Calculated properties

Formula, Space group, Method, Result
KScNb₂O₆, #123, DFT (PBEsol), unit cell volume (10 atoms) 124.5 Å³
Hf₃Nb₃Ru₄Ir₂, #123, SevenNet-l3i5 (machine-learned potential), unit cell volume 201.8 Å³; number of atoms in the cell 12; volume per atom 16.82 Å³